A 2D sheet of PbGeS₂ was studied in SevenNet-l3i5 (machine-learned potential) (remark: doubtful: the cell and its end members may not have kept one structure), where its ΔE_mix vs. isostructural 2D PbS and 2D GeS equals 25.02 meV per atom.